First-principles data

alpha-NbO2 (space group I41/a); G0W0 with the Bethe-Salpeter equation (from r2SCAN); lowest direct excitonic transition energy from G₀W₀ and the Bethe–Salpeter equation: 1.13 eV; theoretical binding energy of the exciton associated with the optical gap: 0.26 eV